First-principles data

Q: What does r2SCAN+rVV10 give for 1T-silicon ditelluride?
A: The mean onsite force constant of the silicon atoms is 100 N/m and the mean onsite force constant of the tellurium atoms is 84 N/m.

Q: What does r2SCAN meta-GGA give for Mo2C (molybdenum hemicarbide) in Pnnm?
A: The mean onsite force constant of the molybdenum atoms is 249 N/m and the mean onsite force constant of the carbon atoms is 265 N/m.

Task: estimate the r2SCAN meta-GGA result for Cu2InAlS4 in I-4.
Answer: mean onsite force constant of the copper atoms 57 N/m, mean onsite force constant of the indium atoms 161 N/m, mean onsite force constant of the aluminum atoms 195 N/m and mean onsite force constant of the sulfur atoms 158 N/m

Q: What does r2SCAN+U give for Ba2VO4 in P2_1/c?
A: The mean onsite force constant of the barium atoms is 95 N/m, the mean onsite force constant of the vanadium atoms is 502 N/m and the mean onsite force constant of the oxygen atoms is 161 N/m.

Task: estimate the r2SCAN meta-GGA result for 15R-ZnS in R3m.
Answer: mean onsite force constant of the zinc atoms 112 N/m and mean onsite force constant of the sulfur atoms 157 N/m

Task: estimate the r2SCAN meta-GGA result for CuSeO4·H2O in P-1.
Answer: mean onsite force constant of the copper atoms 206 N/m, mean onsite force constant of the hydrogen atoms 256 N/m, mean onsite force constant of the selenium atoms 901 N/m and mean onsite force constant of the oxygen atoms 325 N/m

Task: estimate the r2SCAN meta-GGA result for Ca2TiSnSi2O10 in P-1.
Answer: mean onsite force constant of the calcium atoms 122 N/m, mean onsite force constant of the titanium atoms 367 N/m, mean onsite force constant of the tin atoms 472 N/m, mean onsite force constant of the silicon atoms 701 N/m and mean onsite force constant of the oxygen atoms 279 N/m

Q: What does r2SCAN meta-GGA give for Cs3(HSeO4)(SeO4) in P2_1/m?
A: The mean onsite force constant of the cesium atoms is 33 N/m, the mean onsite force constant of the hydrogen atoms is 165 N/m, the mean onsite force constant of the selenium atoms is 946 N/m and the mean onsite force constant of the oxygen atoms is 262 N/m.

Task: estimate the r2SCAN+rVV10 result for ZrCl3 in C2/m.
Answer: mean onsite force constant of the zirconium atoms 232 N/m and mean onsite force constant of the chlorine atoms 91 N/m

Task: estimate the r2SCAN+rVV10 result for W3MoTe6Se2 in P-6m2.
Answer: mean onsite force constant of the tungsten atoms 294 N/m, mean onsite force constant of the molybdenum atoms 283 N/m, mean onsite force constant of the tellurium atoms 183 N/m and mean onsite force constant of the selenium atoms 161 N/m

Q: What does r2SCAN+rVV10 give for SrCa2BiN in P4/mmm?
A: The mean onsite force constant of the strontium atoms is 96 N/m, the mean onsite force constant of the calcium atoms is 76 N/m, the mean onsite force constant of the bismuth atoms is 66 N/m and the mean onsite force constant of the nitrogen atoms is 104 N/m.

Task: estimate the r2SCAN+U result for V2SiO4 in Pnma.
Answer: mean onsite force constant of the vanadium atoms 223 N/m, mean onsite force constant of the silicon atoms 712 N/m and mean onsite force constant of the oxygen atoms 290 N/m

Q: What does r2SCAN meta-GGA give for BaCu2V2O8 in I-42d?
A: The mean onsite force constant of the barium atoms is 89 N/m, the mean onsite force constant of the copper atoms is 202 N/m, the mean onsite force constant of the vanadium atoms is 754 N/m and the mean onsite force constant of the oxygen atoms is 231 N/m.

Task: estimate the r2SCAN meta-GGA result for Sr2CoScPO3 in P4/nmm.
Answer: mean onsite force constant of the strontium atoms 106 N/m, mean onsite force constant of the cobalt atoms 149 N/m, mean onsite force constant of the scandium atoms 344 N/m, mean onsite force constant of the phosphorus atoms 162 N/m and mean onsite force constant of the oxygen atoms 162 N/m

Task: estimate the r2SCAN meta-GGA result for SrMgP2O7 (strontium magnesium diphosphate) in P2_1/c.
Answer: mean onsite force constant of the strontium atoms 107 N/m, mean onsite force constant of the magnesium atoms 171 N/m, mean onsite force constant of the phosphorus atoms 1043 N/m and mean onsite force constant of the oxygen atoms 363 N/m

Q: What does r2SCAN+rVV10 give for ScOCl (scandium oxide chloride) in Pmmn?
A: The mean onsite force constant of the scandium atoms is 247 N/m, the mean onsite force constant of the oxygen atoms is 208 N/m and the mean onsite force constant of the chlorine atoms is 83 N/m.

Q: What does r2SCAN meta-GGA give for double perovskite Sr2InOsO6?
A: The mean onsite force constant of the strontium atoms is 110 N/m, the mean onsite force constant of the indium atoms is 276 N/m, the mean onsite force constant of the osmium atoms is 617 N/m and the mean onsite force constant of the oxygen atoms is 184 N/m.

Task: estimate the r2SCAN meta-GGA result for LiCu2BP2O8(OH)2 in C2/c.
Answer: mean onsite force constant of the lithium atoms 46 N/m, mean onsite force constant of the copper atoms 206 N/m, mean onsite force constant of the hydrogen atoms 282 N/m, mean onsite force constant of the boron atoms 515 N/m, mean onsite force constant of the phosphorus atoms 995 N/m and mean onsite force constant of the oxygen atoms 391 N/m

Task: estimate the r2SCAN meta-GGA result for RbEu(SO4)2 in C2/c.
Answer: mean onsite force constant of the rubidium atoms 29 N/m, mean onsite force constant of the europium atoms 182 N/m, mean onsite force constant of the sulfur atoms 1193 N/m and mean onsite force constant of the oxygen atoms 352 N/m

Task: estimate the r2SCAN meta-GGA result for Ba5Zn2(BO3)4F2 in C2/c.
Answer: mean onsite force constant of the barium atoms 101 N/m, mean onsite force constant of the zinc atoms 204 N/m, mean onsite force constant of the boron atoms 609 N/m, mean onsite force constant of the oxygen atoms 294 N/m and mean onsite force constant of the fluorine atoms 64 N/m

Q: What does r2SCAN+U give for CaFeO2Cl in C2/m?
A: The mean onsite force constant of the calcium atoms is 112 N/m, the mean onsite force constant of the iron atoms is 283 N/m, the mean onsite force constant of the oxygen atoms is 194 N/m and the mean onsite force constant of the chlorine atoms is 50 N/m.

Q: What does r2SCAN+U give for Ruddlesden-Popper Sr3Fe2O6 in I4/mmm?
A: The mean onsite force constant of the strontium atoms is 119 N/m, the mean onsite force constant of the iron atoms is 293 N/m and the mean onsite force constant of the oxygen atoms is 152 N/m.

Q: What does r2SCAN meta-GGA give for Y3CuSnS7 in P63?
A: The mean onsite force constant of the yttrium atoms is 109 N/m, the mean onsite force constant of the copper atoms is 107 N/m, the mean onsite force constant of the tin atoms is 242 N/m and the mean onsite force constant of the sulfur atoms is 125 N/m.

Q: What does r2SCAN meta-GGA give for CsBeAsO4 in Pna2_1?
A: The mean onsite force constant of the cesium atoms is 42 N/m, the mean onsite force constant of the beryllium atoms is 224 N/m, the mean onsite force constant of the arsenic atoms is 834 N/m and the mean onsite force constant of the oxygen atoms is 289 N/m.

Task: estimate the r2SCAN meta-GGA result for Zr2Ga in I4/mcm.
Answer: mean onsite force constant of the zirconium atoms 117 N/m and mean onsite force constant of the gallium atoms 123 N/m

Q: What does r2SCAN meta-GGA give for AuIrS2 in R-3m?
A: The mean onsite force constant of the gold atoms is 117 N/m, the mean onsite force constant of the iridium atoms is 361 N/m and the mean onsite force constant of the sulfur atoms is 254 N/m.

Task: estimate the r2SCAN meta-GGA result for HgS2O7 in P2_1/c.
Answer: mean onsite force constant of the mercury atoms 114 N/m, mean onsite force constant of the sulfur atoms 1191 N/m and mean onsite force constant of the oxygen atoms 369 N/m

Q: What does r2SCAN meta-GGA give for delta-zinc dicyanoaurate(I)?
A: The mean onsite force constant of the zinc atoms is 178 N/m, the mean onsite force constant of the gold atoms is 195 N/m, the mean onsite force constant of the carbon atoms is 740 N/m and the mean onsite force constant of the nitrogen atoms is 696 N/m.

Q: What does r2SCAN+rVV10 give for ScI3 in R-3?
A: The mean onsite force constant of the scandium atoms is 107 N/m and the mean onsite force constant of the iodine atoms is 62 N/m.

Task: estimate the r2SCAN meta-GGA result for tetragonal Nd2MoO6 in I4_1/acd.
Answer: mean onsite force constant of the neodymium atoms 216 N/m, mean onsite force constant of the molybdenum atoms 874 N/m and mean onsite force constant of the oxygen atoms 217 N/m

Q: What does r2SCAN+U give for Ba2V3O9 in P2_1?
A: The mean onsite force constant of the barium atoms is 88 N/m, the mean onsite force constant of the vanadium atoms is 676 N/m and the mean onsite force constant of the oxygen atoms is 237 N/m.

Q: What does r2SCAN+rVV10 give for Mn2TeS6 in C2/m?
A: The mean onsite force constant of the manganese atoms is 193 N/m, the mean onsite force constant of the tellurium atoms is 158 N/m and the mean onsite force constant of the sulfur atoms is 114 N/m.